Simulation summary

According to PET-OMat-S (machine-learned potential), copper mercury gallium selenide (CuHg$_2$GaSe$_4$) (space group I$\bar{4}$2m) has a lowest optical phonon at the zone centre (negative if imaginary) of 30.21 cm⁻¹.
According to MACE-MPA-0 (machine-learned potential), TlAlPAs (space group Cm) has a lowest optical phonon at the zone centre (negative if imaginary) of 35.13 cm⁻¹.
According to SevenNet-l3i5 (machine-learned potential), LiY2RuO6 (space group P21/c) (remark: not the ground state) has a lowest optical phonon at the zone centre (negative if imaginary) of 77.01 cm⁻¹.
According to DFT (PBEsol), VNb$_4$CN$_4$ (space group P$\bar{6}$m2) has a lowest optical phonon at the zone centre (negative if imaginary) of 107.8 cm⁻¹, a resistivity from phonons at 300 K (in the basal plane) of 16.13 μΩ cm, a resistivity from phonons at 300 K (along c) of 68.71 μΩ cm, an electron-phonon coupling constant λ of 0.190 and an electrons' mean free path at 300 K of 10.12 nm.